Calculated properties

Pb₂In(PO₄)(P₂O₇) (space group P2₁/c, #14) by r2SCAN meta-GGA => C46 2.9 GPa
Ta₂Nb₅V₅ (space group P2/c, #13), 2 + 2 superlattice by DFT (PBEsol) => atomic volume 16 A^3/atom